Computed values

## In2GaAs3 (Imm2)
PBEsol results
cell volume V (12 atoms): 315.6 Å³

## SiC (Imm2)
LDA results
cell volume V: 88.87 Å³
number of formula units Z: 4

## Y5P4Se (C2/m)
r2SCAN results
volume of the unit cell: 461.8 Å³
number of atoms in the cell: 20

## MoPBr (P63mc)
PET-MAD-S 1.6+D3(BJ) (machine-learned potential) results
unit cell volume (Z = 2): 116.1 Å³
volume per atom: 19.35 Å³